- UMn₂ (100) [Fd3̄m], top layer a half-occupied layer of Mn, then U: DFT (r2SCAN) outer atoms move out from slab middle (Mn) -0.92 Å
- Ag2CdGeS4 [Pna21], (110) surface, ending in CdGeS2 over AgCdS: DFT (r2SCAN) outer atoms move out from slab middle (Ge) -0.74 Å, outer atoms move out from slab middle (Cd) -0.87 Å